Crystal; Space group; Theory; Result
ordered AlP₀.₂As₀.₈; R3m, #160; PET-OMat-S (machine-learned potential); "unit cell volume (hexagonal axes) 689.6 Å³; number of atoms in the cell 30"
RuMn₃; Immm, #71; r2SCAN; unit cell volume (16 atoms) 220.8 Å³